DFT (r2SCAN) run on Sr2Mn2OSe2F2 in No. 139 finished: mean phonon frequency (Sr) = 127 cm-1, mean phonon frequency (Mn) = 150 cm-1, mean phonon frequency (O) = 339 cm-1, mean phonon frequency (Se) = 126 cm-1, mean phonon frequency (F) = 252 cm-1
DFT (r2SCAN) run on Ba10LaBi9O30 in No. 2 finished: mean Bader basin volume (Ba) = 24.0 Å³, mean Bader basin volume (La) = 17.6 Å³, mean Bader basin volume (Bi) = 14.3 Å³, mean Bader basin volume (O) = 14.9 Å³
r²SCAN+rVV10 shifted to the HSE06 gap run on Rb6HCl5 in No. 12 finished: onset of direct absorption at 1 per μm = 4.89 eV, calculated onset above band gap = 0.15 eV, onset of direct absorption at 10 per μm = 5.21 eV, direct absorption at 589 nm = 0.00 per μm, efficiency of an ideal solar cell 0.5 μm thick by direct absorption = 0.0 %
DFT (r2SCAN) run on Sc3Ag2In4 in No. 12 finished: plasma frequency = 3.49 eV, rms Fermi velocity = 4.45 ×10⁵ m/s, resistivity times mean free path = 19.3 ×10⁻¹⁶ Ω m², lowest plasma frequency = 3.23 eV, highest plasma frequency = 3.87 eV, resistivity times mean free path along best axis = 17.2 ×10⁻¹⁶ Ω m²
r²SCAN+rVV10 run on CuAsO2 in P-1 finished: mean Bader basin volume (Cu) = 14.8 Å³, mean Bader basin volume (As) = 14.8 Å³, mean Bader basin volume (O) = 12.5 Å³
HSE06 + SOC run on Ag2SiSe3 in No. 14 finished: undoped Seebeck coefficient with scattering by density of states (900 K) = -904 μV/K
DFT (r2SCAN) run on SrInGa3 in No. 63 finished: quadrupole coupling size (In) = 278 MHz, highest NQR line (In) = 46.1 MHz
r²SCAN+rVV10 run on I4/mmm In(101) on P63/mmc Cd(10-10), fit 3 finished: work of separation = 1.07 J/m², shortest distance across = 3.00 Å, contact potential = -0.0474 eV